DFT results

| Compound | Space group | Case | Theory | Remark | Enthalpy of formation [eV per atom] | lab value |
|---|---|---|---|---|---|---|
| tetragonal Zn3Pt12Mo | P4/mmm | - | r2SCAN meta-GGA | - | -0.37 | - |
| orthorhombic Ga5Ru6Mg | Immm | - | r2SCAN meta-GGA | - | -0.27 | - |
| zinc-blende WC | - | - | GGA-PBEsol | - | 0.54 | WC (P-6m2): formation enthalpy -40.2 kJ/mol (298 K) |
| CuYS2 | Pnma | - | GGA-PBEsol | - | -1.39 | - |
| monoclinic CrAlSe3 | P2_1/m | - | r²SCAN+rVV10 | - | -0.88 | - |
| monoclinic CaTl2O2 | Cm | spin-unpolarized | r2SCAN meta-GGA | - | -1.55 | - |
| tetragonal MoK2OF5 | I4mm | - | optB88-vdW | - | -2.94 | - |
| orthorhombic InY7Se5 | Cmcm | - | r²SCAN+rVV10 | - | -1.70 | - |
| monoclinic RuFe5 | C2/m | - | r²SCAN+rVV10 | doubtful: it includes the strain energy of another functional's geometry | 0.01 | - |
| Tl2SnTeSe | P21/m | - | r²SCAN+rVV10 | - | -0.38 | - |
| orthorhombic AgLiF4 | Cmc2_1 | - | r²SCAN+rVV10 | - | -1.88 | - |
| cubic PtNbTa2 | Fm-3m | - | HSE06 hybrid DFT | doubtful: it includes the strain energy of another functional's geometry | -0.35 | - |
| orthorhombic Al14GaMg | Amm2 | - | r2SCAN meta-GGA | - | 0.05 | - |
| trigonal VMnAsO6 | P-31c | - | r²SCAN+U | - | -1.92 | - |
| rhombohedral In2Hf5B8 | R-3m | - | r2SCAN meta-GGA | - | -0.88 | - |
| triclinic RuLaSiO5 | P-1 | - | r2SCAN meta-GGA | - | -2.67 | - |